At the PET-MAD-S 1.6 (machine-learned potential) level, LaAu (Pm-3m) shows a unit cell volume of 52.95 Å³ and a number of formula units Z of 1.
According to DFT (r2SCAN), ScCuSi (Pnma) has a unit cell volume (12 atoms) of 186.5 Å³ and a volume per atom of 15.54 Å³.
According to SevenNet-0 (machine-learned potential), AgB (P63/mmc) has a unit cell volume (Z = 2) of 51.09 Å³.
According to DFT (LDA), MgSSeZn (P3m1, #156) has a unit cell volume of 86.92 Å³, a number of formula units Z of 1 and a volume per atom of 21.73 Å³.
At the hybrid DFT (HSE06) level, LiNSr (I4mm, #107) shows a unit cell volume (6 atoms) of 95.49 Å³ and a volume per atom of 15.91 Å³.
At the DFT (r2SCAN) level, alpha-MnAs (P63/mmc) shows a unit cell volume (4 atoms) of 69.36 Å³.
According to DFT (LDA), Al9NbTaW (Fmm2, #42) has a unit cell volume of 723.2 Å³ and a number of atoms in the cell of 48.
At the B3LYP level, CsCl-type LaAg (Pm-3m) shows a unit cell volume of 59.20 Å³, a number of formula units Z of 1 and a volume per atom of 29.60 Å³.